Computed values

| Crystal | Symmetry | Case | Method | Remark | Result |
|---|---|---|---|---|---|
| P4/mmm NbRu(101) on Fm-3m NaH(100) | - | - | r2SCAN+rVV10 | - | shortest distance across 1.94 Å; interface dipole 2.97 eV |
| Ga2GeO5 | Cmcm, #63 | native Ga interstitial (Ga_i) | r2SCAN with HSE06 band edges | further charges may be stable | transition level above valence band (+3/+1) 4.02 eV; transition level below conduction band (+3/+1) 0.52 eV |
| non-crystalline yttrium scandium zirconium hafnium oxide (Sc/(Y+Sc+Zr+Hf) = 0.21, Zr/(Y+Sc+Zr+Hf) = 0.09, Hf/(Y+Sc+Zr+Hf) = 0.07) | - | - | r2SCAN+rVV10 | a learned potential made the glass | electronic dielectric constant 4.07; static dielectric constant 18.4 |
| diamond-cubic germanium | Fd-3m, #227 | Bi–As defect pair (Bi_Ge–As_Ge) | HSE06 | - | binding energy (positive if they attract) (Fermi level at the valence band's top) -0.34 eV; binding energy (positive if they attract) (Fermi level at mid-gap) -0.23 eV; binding energy (positive if they attract) (Fermi level at the conduction band's bottom) 0.52 eV; binding energy (positive if they attract) (between neutral defects) 0.52 eV |
| Sr4Bi3 | I-43d, #220 | (100) surface plane | r2SCAN+rVV10 | perhaps lowered by a distortion | surface energy 0.61 J/m2 |
| Tl3ErBr6 | C2, #5 | - | r2SCAN+rVV10 shifted to the HSE06 gap | - | refractive index at 589 nm (nearly perpendicular to the ab plane) 2.01; refractive index at 589 nm (at 8° from a) 2.09; refractive index at 589 nm (along b) 2.10 |
| Sr5Fe4MoO15 | C2/m, #12 | - | r2SCAN+U | - | effective density of valence states at 300 K 7e+19 per cm³; distance to the next valence band of its spin 0.11 eV; distance to the valence top of the other spin 0.34 eV |
| La3SiN4F | Pnma, #62 | - | r2SCAN | - | mean Bader basin volume (La) 18.6 Å³; mean Bader basin volume (Si) 3.2 Å³; mean Bader basin volume (N) 15.2 Å³; mean Bader basin volume (F) 12.8 Å³ |